DFT results

At the r2SCAN-L level, Cu3O2 (R-3m) shows a unit cell volume (hexagonal axes, 15 atoms) of 191.3 Å³ and a volume per atom of 12.76 Å³.
At the GGA-PBEsol level, CoNiCu2 (P3m1) shows a unit cell volume (Z = 2) of 87.15 Å³.
According to SevenNet-l3i5 (machine-learned potential), Au8Sb (I4/mmm) has a unit cell volume (Z = 2) of 340.3 Å³ and a volume per atom of 18.91 Å³.
At the BLYP level, Sr2PtAl2Ga (P-6m2) shows a unit cell volume of 164.4 Å³ and a number of atoms in the cell of 6.
According to r²SCAN, AgIn12Ga6 (R-3) has a unit cell volume (hexagonal axes, Z = 3) of 1402 Å³.
At the PET-OMat-S (machine-learned potential) level, Ni3Sn2Bi2 (C2/m) shows a unit cell volume of 276.2 Å³, a number of formula units Z of 2 and a volume per atom of 19.73 Å³.
According to r²SCAN, Nb3B2S (P63/mmc) has a unit cell volume (12 atoms) of 162.4 Å³.
According to GFN1-xTB (tight binding), In3AlGa2N6 (Cm) has a unit cell volume of 356.0 Å³ and a number of atoms in the cell of 24.